Simulation summary

Al2BaSe4 (P4/nbm) | r2SCAN+rVV10 | net magnetic moment: 0.00 μB/formula unit
Sb5Te4 (C2/m) | r2SCAN meta-GGA | magnetic moment: 0.00 μB per formula unit
HgTl2GeO4 (I-42m) | r2SCAN+rVV10 | net moment: 0.00 μB per formula unit
Cu2Co5 (C2/m) | vdW-DF-C09 (remark: another spin order may be lower) | net moment: 7.68 μB per formula unit
AuIrZr2 (P4/mmm) | r2SCAN meta-GGA | net magnetic moment: 0.45 μB per formula unit
NiLuSi3 (Cmmm) | GGA-PBE | total spin moment per formula unit: 0.00 μB
HfV3S4O4 (Cmmm) | GGA-PBE (remark: another spin order may be lower) | magnetic moment per formula unit: 2.95 μB
Sr3Ag10S2F4 (I4/mmm) | r2SCAN meta-GGA | total magnetic moment: 0.00 μB per formula unit
GaHF4 (R3c) | r2SCAN+rVV10 | magnetic moment: 0.00 μB/formula unit
Y2AgNaS4 (P2/m) | r2SCAN meta-GGA | magnetic moment per formula unit: 0.00 μB
Cr4AlCuS8 (F-43m) | rSCAN (remark: other calculations of this phase find no net moment) | total magnetic moment: 11.99 μB per formula unit
MnHgTeO6 (P312) | HSE06 hybrid DFT (remark: the magnetic order is undecided) | net moment: 0.00 μB/formula unit